wurtzite GaN in P63mc, complex formed by a Si-for-Ga substitution and an Al-for-Ga substitution
functional: DFT-HSE06
remark: shallow levels aren't counted
only stable charge: 1 e

zinc-blende GaSb in F-43m, Te on Sb's site next to Zn on Ga's site
functional: DFT-HSE06
remark: shallow levels aren't counted
only stable charge: 0 e

wurtzite ZnO in P63mc, Mg on Zn's site
functional: DFT-HSE06
remark: shallow levels aren't counted
only stable charge: 0 e